DFT results

compound, space group, method, remark, result
MgSi23, Pm-3n, DFT (r2SCAN), -, electric field gradient (EFG) V_zz at magnesium nuclei 0.00 ×10²¹ V/m²
"Fm-3m Au(110) on P-4m2 AlGaAs2(112) [zincblende (110)], fit 2", -, r2SCAN+rVV10, this method failed a lab check: work of separation, ideal work of separation 1.38 J m⁻²